Calculated properties

r²SCAN gives CeNiB4 (I4/mmm, no. 139) a partial DOS of Ce 5d states at EF per eV and Ce atom of 0.53, a partial DOS of Ce 4f states at EF per eV and Ce atom of 1.92, a partial DOS of Ni 3d states at EF per eV and Ni atom of 0.92 and a partial DOS of B 2p states at EF per eV and B atom of 0.17.
r²SCAN gives SrCu6Si2 (P4/mmm, no. 123) a G of 55.5 GPa, a tensile modulus of 142 GPa, a Poisson ratio (ν) of 0.28, a mass per unit volume of 6.58 g/cm^3, a bulk modulus of 106 GPa and an elastic anisotropy index Aᵁ of 1.3.